crystal & symmetry & functional & highest nuclear quadrupole resonance frequency of copper [MHz] & EFG Vzz (Si) [×10²¹ V/m²] & Si quadrupolar asymmetry parameter ηQ \\
\hline
YMgCu₂Si₂ & P3̄m1 & DFT (r2SCAN) & 9.55 & 3.22 & 0.00 \\